Calculated properties

formula  symmetry  method  calculated G0W0 band gap without excitonic effects [eV]
ordered Ga0.75Al0.25N  P63mc, no. 186  G0W0@r2SCAN, before the exciton  4.17